Simulation summary

r2SCAN gives Pd9Co2Mg (space group I4/mmm, tetragonal) an electronic DOS in a window of about ±0.4 eV centered on the Fermi energy of 0.917 states/eV per atom, a spin polarization near EF of -33.75 % and a highest spin magnetic moment among all atomic sites of 2.309 μ_B.
optB88-vdW predicts that Sn5Nb (space group Pmma, orthorhombic) has an electronic DOS in a window of about ±0.4 eV centered on the Fermi energy of 0.489 states/eV per atom.
HSE06 predicts that AlRu2LaO6 (space group Pmn2_1, orthorhombic) (remark: doubtful: the average over energy may be far from the value at the Fermi level itself, and can even change the other way) has an electronic DOS in a window of about ±0.4 eV centered on the Fermi energy of 0.183 states/eV per atom.
HSE12s predicts that In5LiLa (space group P4/mmm, tetragonal) has an electronic DOS in a window of about ±0.4 eV centered on the Fermi energy of 0.359 states/eV per atom.